Compound	Space group	Method	Result
C16H12N2O2	P-1	r2SCAN+rVV10	magnitude of C_Q(N) 2.84 MHz; highest NQR transition frequency for N 2.26 MHz
CaAgGa2	Cmcm	r²SCAN	reflectance at a wavelength of 450 nm 57 %; reflectance at a wavelength of 550 nm 61 %; reflectance at a wavelength of 633 nm 61 %; reflectance at a wavelength of 650 nm 61 %